Simulation summary

compound, space group, case, theory, remark, result, measured
PbHg2ZnTe2S2, Pmm2, -, TASK, -, mh* (harmonic average over directions) 0.654 m_0, -
ordered Hf0.5Zr0.5O2, "P-4m2, #115", +2.4% biaxial strain in the (001) plane, rev-vdW-DF2, doubtful, mh* (harmonic average over directions) 1.354 m_0, -
BeMgSi2As4, "I-4, #82", -, mBEEF, -, mh* (harmonic average over directions) 0.291 m_0, -
CaMgPb2P4, P2221, 2 + 2 superlattice, r2SCAN meta-GGA, -, mh* (harmonic average over directions) 0.383 m_0, -
Al5NP3As, "Imm2, #44", -, TASK, doubtful, mh* (harmonic average over directions) 0.459 m_0, -
Na2RbBN2, "I4/mmm, #139", -, r2SCAN meta-GGA, doubtful, mh* (harmonic average over directions) 2.422 m_0, -
C5H5ClIN, "P2_1/m, #11", -0.75% uniaxial strain along [001], r2SCAN+D3(BJ), -, mh* (harmonic average over directions) 3.375 m_0, -
GeCl3F3Si, C2/m, at 2 GPa, r2SCAN+D3(BJ), -, mh* (harmonic average over directions) 1.405 m_0, -
ordered Ge0.125Si0.875, "Cm, #8", +0.8% biaxial strain in the (010) plane, r2SCAN meta-GGA, -, mh* (harmonic average over directions) 0.211 m_0; ΔE vs. the undeformed cell 1.706 meV per atom; mean in-plane stress σ∥ (positive = tensile) 1.696 GPa, -
zinc blende InP, -, +2.25% shear strain between [001] and [110], PBEsol+D3, -, mh* (harmonic average over directions) 0.129 m_0; ΔE vs. the undeformed cell 1.708 meV per atom; τ 0.955 GPa, "unstrained InP (F-43m): hole mass 0.6 m_e (298 K, density-of-states)"
Sr2NF, "R-3m, #166", -, r2SCAN meta-GGA, doubtful, mh* (harmonic average over directions) 3.066 m_0, -
MgBeMn2Te4, Cm, +1.5% uniaxial strain along [010], r2SCAN meta-GGA, doubtful, mh* (harmonic average over directions) 0.778 m_0, -
ordered CaI1.25Cl0.75, "Cm, #8", -, HSE06+D3(BJ), -, "mh* (harmonic average over directions) 0.874 m_0; Hill shear modulus 7.80 GPa; Hill-averaged Young's modulus 20.24 GPa; largest normal-mode wavenumber at the simulation cell's Brillouin-zone center 258.8 cm-1; E_mix (ref. CaI2 and CaCl2, both R-3m) 18.16 meV per atom; ν_VRH 0.297", -
Cu2CdGeS2Te2, Fmm2, -, LAK, -, mh* (harmonic average over directions) 0.297 m_0, -
HfGeN2O, "Cc, #9", -0.5% biaxial strain in the (001) plane, mBJ, -, mh* (harmonic average over directions) 3.464 m_0, -
CdLi2Te2, "P2_1/m, #11", -, GGA-PBEsol, -, mh* (harmonic average over directions) 0.351 m_0, -
ordered In0.5Ga0.5S0.5Se0.5, "Pm, #6", -, rVV10, -, mh* (harmonic average over directions) 0.144 m_0; Hill shear modulus 15.83 GPa; Hill-averaged Young's modulus 40.63 GPa; ν_VRH 0.284, -
ordered Mg0.125Zn0.875O, "Cm, #8", -, GGA-PBEsol, -, mh* (harmonic average over directions) 0.537 m_0, -
Tl2NbSCl5, I4mm, -, r2SCAN meta-GGA, -, mh* (harmonic average over directions) 0.784 m_0, -
ordered Ba0.25Ca0.75Se, "Cmmm, #65", -, GGA-PBEsol, -, mh* (harmonic average over directions) 0.413 m_0; Hill shear modulus 29.72 GPa; Hill-averaged Young's modulus 73.99 GPa; ν_VRH 0.245; longitudinal sound speed in the polycrystalline material 4.536 km s⁻¹, -
CuAgP2N4, I-4, 1 + 1 superlattice, GGA-PBEsol, doubtful, mh* (harmonic average over directions) 2.757 m_0, -
C16H22N2O4S, P1, -, PBEsol+D3, -, mh* (harmonic average over directions) 2.437 m_0, -
Al3Ga3Sb2PAs3, "Cm, #8", -1.5% uniaxial strain along [100], optB88-vdW, -, mh* (harmonic average over directions) 0.157 m_0, -
MgSiAsP, I212121, -, GGA-PBEsol, -, "mh* (harmonic average over directions) 0.280 m_0; Hill shear modulus 29.35 GPa; Hill-averaged Young's modulus 77.05 GPa; largest normal-mode wavenumber at the simulation cell's Brillouin-zone center 464.5 cm-1; E_mix (ref. MgSiP2 and MgSiAs2, both I-42d) 4.813 meV per atom; ν_VRH 0.313", -